Simulation summary

Task: estimate the r2SCAN+rVV10 result for potassium lithium thorium selenide (KLi₃Th₂Se₆) (C2/m).
Answer: electron effective mass 0.92 m₀

Task: estimate the r2SCAN+U result for silver bismuth cobalt fluoride (AgBiCo₂F₈) (Cmmm).
Answer: electron effective mass 1.20 m₀